crystal, symmetry, method, remark, result
Ba₄As₂Te, Cc, r2SCAN+rVV10, -, volume of the unit cell 1027 Å³; number of atoms in the cell 28
Ga5AlN6, Pmm2, r2SCAN, -, volume of the unit cell (Z = 1) 135.1 Å³
PdInSb, F4̄3m, r2SCAN, -, volume of the unit cell (Z = 4) 271.3 Å³; volume per atom 22.61 Å³
SrCaRu2O6, Imm2, PBE, doubtful, volume of the unit cell 243.4 Å³; number of atoms in the cell 20
rock-salt NaF, Fm3̄m, LDA, -, volume of the unit cell 90.94 Å³; number of atoms in the cell 8
La6P4TeSe, C2/m, PBEsol, doubtful: it relaxed to a cell whose proportions differ from the given one's by over 8%, volume of the unit cell 665.5 Å³; number of formula units Z 2
SiGeN₂O, P2₁, r2SCAN, -, volume of the unit cell 128.1 Å³; number of formula units Z 2
Th₂TaOs₅O₂, I4/mmm, r2SCAN, -, volume of the unit cell 346.6 Å³; number of formula units Z 2
LaYPd₃, Cmcm, r2SCAN, -, volume of the unit cell (20 atoms) 451.6 Å³; volume per atom 22.58 Å³
GaAl₃Sb₂As₂, Pm, PET-OMat-S (machine-learned potential), -, volume of the unit cell 214.2 Å³; number of formula units Z 1
RbAc₂AlS₅, I4/mcm, r2SCAN+rVV10, -, volume of the unit cell (Z = 4) 940.0 Å³
CsRb₂Na₃P₂, R3̄m, MACE-MPA-0 (machine-learned potential), -, "volume of the unit cell (hexagonal axes, 24 atoms) 894.7 Å³"
RaSr₂Cd₆As₆, P3̄1m, PET-MAD-S 1.6 (machine-learned potential), -, volume of the unit cell (15 atoms) 405.8 Å³
Ir₃Cu, P4/mmm, LDA, -, volume of the unit cell (Z = 1) 52.80 Å³
LiNiAl₂, P4/mmm, r2SCAN, -, volume of the unit cell 51.96 Å³; number of formula units Z 1
Nb₂AgCu, P4mm, PBEsol, -, volume of the unit cell (4 atoms) 64.57 Å³; volume per atom 16.14 Å³
LuHgPb, P63/mmc, HSE06, doubtful: the cell's symmetry or starting geometry may have kept it from a lower structure, volume of the unit cell 154.1 Å³; number of formula units Z 2
SrRh₃O₆, P3̄1m, r2SCAN, -, volume of the unit cell 141.0 Å³; number of atoms in the cell 10
V3Si, P63/mmc, PBE, -, volume of the unit cell (8 atoms) 105.9 Å³
Pt2RhZn, Pmm2, r2SCAN, -, volume of the unit cell 57.93 Å³; number of atoms in the cell 4
GaB3As3Sb, P3m1, optB88-vdW, -, volume of the unit cell 140.9 Å³; number of atoms in the cell 8; volume per atom 17.61 Å³
MnFePd₂, Pmmm, PBEsol, -, volume of the unit cell 53.94 Å³; number of atoms in the cell 4
AlRu₂O₆, P321, r2SCAN, -, volume of the unit cell 264.9 Å³; number of formula units Z 3
CoRh2Se4, C2/m, r2SCAN, -, volume of the unit cell 260.3 Å³; number of atoms in the cell 14; volume per atom 18.59 Å³
hexagonal La2O2S, P-3m1, r2SCANh, -, volume of the unit cell 99.00 Å³; number of formula units Z 1
La₂Cu₄Ge₃Si, P4̄m2, r2SCAN, -, volume of the unit cell 178.2 Å³; number of atoms in the cell 10
Nb3W2Al, P4/mmm, HSE06, -, volume of the unit cell (6 atoms) 100.3 Å³
Li₄TeO₅, P1̄, HSE06, -, volume of the unit cell (Z = 2) 182.6 Å³
KTlAl2O4, R-3, r2SCAN, -, volume of the unit cell (hexagonal axes) 699.4 Å³; number of atoms in the cell 48
LiBaB9O15, R-3c, r2SCAN+D4, -, volume of the unit cell (hexagonal axes) 1778 Å³; number of formula units Z 6; volume per atom 11.40 Å³
MgZn₂Se₃, P3m1, TPSS, -, volume of the unit cell (12 atoms) 291.5 Å³
CoNiAl2, P4/mmm, PET-OMAD-S (machine-learned potential), -, volume of the unit cell 45.99 Å³; number of formula units Z 1